r2SCAN run on SrIr2Ge2 (P4/nmm) finished: unit cell volume = 188.0 Å³, number of atoms in the cell = 10
r2SCAN run on Cu2FeO4 (I41/amd) finished: unit cell volume = 282.5 Å³, number of atoms in the cell = 28, volume per atom = 10.09 Å³
MACE-MPA-0 (machine-learned potential) run on wurtzite AlN (P6₃mc) finished: unit cell volume = 42.71 Å³, number of formula units Z = 2
HSE12 run on MnNi₃ (R-3m) finished: unit cell volume (hexagonal axes) = 140.1 Å³, number of formula units Z = 3, volume per atom = 11.67 Å³
r²SCAN+rVV10 run on hexagonal close-packed Mg finished: unit cell volume (2 atoms) = 44.64 Å³, volume per atom = 22.32 Å³
r²SCAN0 run on T′-Nd2CuO4 (I4/mmm) finished: unit cell volume (14 atoms) = 189.0 Å³
r2SCAN run on Sc₅HfN₄ (C2/m) finished: unit cell volume (20 atoms) = 279.4 Å³
PET-OMat-S (machine-learned potential) run on VCr₇ (I4/mmm) finished: unit cell volume (16 atoms) = 187.6 Å³
PBEsol run on Al₂In (C2/m) finished: unit cell volume = 117.9 Å³, number of atoms in the cell = 6
MACE-MPA-0 (machine-learned potential) run on VSe (Cmcm) (remark: doubtful: it relaxed to a cell whose proportions differ from the given one's by over 8%) finished: unit cell volume (Z = 4) = 143.4 Å³
r2SCAN run on Mg₂VO₃ (P-3m1) finished: unit cell volume = 56.70 Å³, number of atoms in the cell = 6
r²SCAN+D4 run on TiO(TeO₃) (Pnma) finished: unit cell volume (Z = 4) = 336.0 Å³